{"formula": "monoclinic CsRb3In2Br6", "sg": "C2/m, #12", "xc": "r2SCAN+rVV10", "cell volume V [Å³]": 953.5, "number of formula units Z": 2}